| Compound | Symmetry | System | Functional | Remark | Result |
|---|---|---|---|---|---|
| tetragonal Zr5Pt | P4/mmm | - | r2SCAN | - | CIE L* 81; a* coordinate in CIELAB color space 1; b* value 3; chroma in the CIE L*a*b* colour space 3 |
| monoclinic Pd8Ge2Sb | C2/m | - | r2SCAN | - | Sb 5s orbital occupancy per atom 1.5; occupied Sb 5s band center relative to the Fermi level -10.33 eV; Sb 5p orbital occupancy per atom 3.2; occupied Sb 5p band center relative to the Fermi level -4.35 eV |
| orthorhombic La2MgGe3 | Pnma | - | r2SCAN | - | Ge 4p orbital occupancy per atom 3.1; occupied Ge 4p band center relative to the Fermi level -2.22 eV |
| cubic Ca3Ge3Mo2O12 | Ia-3d | - | r2SCAN+U | - | calculated bandgap energy 2.6 eV |
| trigonal In6NP2As3 | P3m1 | - | GFN1-xTB (tight binding) | - | C44 12.26 GPa; isotropic Poisson ratio (VRH) 0.371; hardness (Vickers, empirical estimate) 2.461 GPa; isotropic aggregate VP 3.845 km s⁻¹; isotropic aggregate VS 1.739 km s⁻¹; θD from the mean sound velocity 198.6 K |
| orthorhombic WCrP | Pnma | - | r2SCAN | - | N(EF) 0.56 per eV per atom |
| monoclinic CaNbF6 | C2 | - | r2SCAN | - | V/N 16 Å³/atom |
| trigonal Ba2Bi2Se5 | P-3m1 | - | r2SCAN+rVV10 | - | elastic stiffness C11 73.7 GPa; elastic stiffness C12 22.3 GPa; elastic stiffness C13 25.9 GPa; elastic stiffness C33 45.5 GPa; elastic stiffness C44 26.6 GPa; elastic stiffness C14 -13.7 GPa |
| tetragonal CaFe2Si2 | I4/mmm | +1% [100] uniaxial strain | r2SCAN | without LO-TO splitting | ω_max(Γ) 367 1/cm |
| orthorhombic yttrium scandate | Imma | - | r2SCAN | - | B/G ratio 2.18; speed of longitudinal sound waves 7.47 km s⁻¹; transverse wave speed cT 3.99 km s⁻¹; mean sound velocity vm 4.46 km s⁻¹; Debye temperature 571 K; κ_min 1.6 W/(m·K) |
| β-lithium sulfate | - | - | r2SCAN | - | DOS effective mass md* of the conduction band 0.64 m0; electron effective density of states (Nc) at 300 K 1.3e+19 cm⁻³; energy separation to the next conduction band 1.71 eV; hole effective mass mp* 16 m0; hole density-of-states effective mass 21 m0; effective DOS Nv (T = 300 K) 2.5e+21 cm⁻³ |
| monoclinic hafnium oxide | P21/c | interstitial N atom (N(i)) | PBE0 | N_i(-3) can rearrange into a lower defect; the host may rearrange around N_i(-3); N_i can rearrange into a lower defect | (1-/3-) charge transition level above the VBM 4.15 eV |
| monoclinic BiCdS2Br | C2/m | Sn atom occupying a Bi lattice site (Sn(Bi)) | HSE06 | - | (1+/1-) charge transition level above the VBM 1.14 eV; (1+/1-) charge transition level below the CBM 1.44 eV |
| orthorhombic Zr3Pd2N | Cmmm | - | r2SCAN | - | Zr 4d orbital occupancy per atom 2.8; occupied Zr 4d band center relative to the Fermi level -2.55 eV; Pd 4d orbital occupancy per atom 9.2; occupied Pd 4d band center relative to the Fermi level -3.60 eV; N 2p orbital occupancy per atom 4.1; occupied N 2p band center relative to the Fermi level -4.89 eV |
| K2ReF6 | P-3m1 | - | r2SCAN | - | vibrational free energy at 50 K 44 meV/atom; vibrational free energy at 100 K 40 meV/atom; vibrational free energy at 200 K 22 meV/atom; vibrational free energy at 298 K -5 meV/atom; vibrational free energy at 600 K -128 meV/atom; vibrational free energy at 1000 K -348 meV/atom |
| trigonal Co2AuSn2 | P3m1 | under 3 GPa pressure | HSE06 | - | density of states within about 0.2 eV of the Fermi energy 0.295 states/eV per atom; spin polarization ratio near the Fermi energy -0.13 %; maximum atom-resolved spin moment 2.103 μB |
| tetragonal Sr4BiPO | I4mm | - | r2SCAN and r2SCAN+rVV10 | - | ε(0) 21 |
| 1T-zirconium diselenide | - | Mn atom occupying a Zr lattice site (Mn(Zr)) | r2SCAN+rVV10 with HSE06 band edges | - | (0/1-) charge transition level above the VBM 0.49 eV; (0/1-) charge transition level below the CBM 0.47 eV |
| triclinic Na2CeCrF8 | P-1 | - | r2SCAN+U shifted to the HSE06 gap | - | n (λ = 589 nm, E at 23° to a) 1.46; n(589 nm) at 9° from c 1.49; refractive index at 589 nm in a direction 29° from the b axis 1.52 |
| cubic sodium hexafluoroscandate | Ia-3 | - | HSE06 | - | formation energy per atom -3.4 eV/atom |
| MgAl2TiO6 | R3 | Co on Mg's site | r2SCAN with HSE06 band edges | - | ZPL energy for electron capture by the +2 charge state 4.02 eV; Franck–Condon shift for electron capture at charge +2 0.72 eV; average vibrational quantum for electron capture by a centre of charge +2 80 meV; Eem (radiative e⁻ capture, initial charge +2) 3.30 eV |
| ZrMo2SnSe8 | P2/m | at 4 GPa | r2SCAN | - | density of states within about 0.4 eV of the Fermi energy 0.364 states/eV per atom |
| Na8CaPd | Cmcm | - | r2SCAN | - | formation energy per atom -0.1 eV/atom |
| rhombohedral InCrO2 | R-3m | - | r2SCAN+U | - | V/N 13 Å³/atom |